r2SCAN meta-GGA predicts that CdBeSe2 (space group No. 33) has a theoretical Kane energy EP of the lowest direct interband transition of 3.12 eV.